- ZnLi$_2$GeS$_4$ in Aem2: DFT (r2SCAN) (remark: doubtful: it includes the strain energy of another functional's geometry) enthalpy of formation -1.05 eV atom⁻¹
- Ga$_6$Ru$_5$Ni in Immm: DFT (r2SCAN) V/N 13.3 Å³ per atom
- SnNa$_4$O$_3$ in Cc: r²SCAN + spin-orbit coupling spin splitting of the valence band 0.00 meV, valence-band linear Rashba/Dresselhaus spin-splitting coefficient 0.07 eV Å, magnitude of the conduction-band spin splitting 0.00 meV
- V$_3$TiS$_8$ in P6$_3$mc: DFT (r2SCAN) ω$_p$ 0.62 eV, rms Fermi velocity ⟨v_F²⟩^(1/2) 1.41 ×10⁵ m/s, ρ$_{0λ}$ product 246 ×10⁻¹⁶ Ω m², minimum plasma frequency 0.47 eV, maximum plasma energy ħω_p 0.85 eV, resistivity scaling figure of merit ρλ for the best axis 173 ×10⁻¹⁶ Ω m²
- Ga$_5$Zn$_2$ in R$\bar{3}$m: DFT (r2SCAN) enthalpy of formation 0.10 eV atom⁻¹
- GaInSSe in P6$_3$mc: vdW-DF bulk modulus K 21 GPa
- AmCeCl$_6$ in P$\bar{6}$: hybrid DFT (HSE06) theoretical electronic band gap 2.27 eV
- In$_2$Ag$_6$Mg in P4$_2$/mnm: DFT (r2SCAN) avg. Bader vol. (Mg) 6.3 Å3, avg. Bader vol. (Ag) 19.8 Å3, avg. Bader vol. (In) 20.3 Å3